formula & space group & system & theory & remark & result \\
\hline
Co$_{3}$Fe$_{5}$ & Im-3m, cubic & +1.6% (001) biaxial strain & r2SCAN+rVV10 & - & total magnetic moment per atom 2.4 μ_B/atom \\
Sb$_{4}$Se$_{3}$Te$_{3}$ & Cm, monoclinic & free-standing 2D crystal, 1 monolayer & LDA & - & cleavage energy E$_{cl}$ 0.3 J/m2 \\
CdCl$_{2}$ & P-4m2, tetragonal & free-standing 2D crystal, 2 monolayers & PBE+D3(BJ) & doubtful: the cell may not be fully relaxed & cleavage energy E$_{cl}$ 0.2 J/m2 \\
FeBaSiO$_{4}$ & Cc, monoclinic & - & r2SCAN+U & - & crystal density 4.46 g cm⁻³; formation energy with respect to competing phases 16 meV per atom \\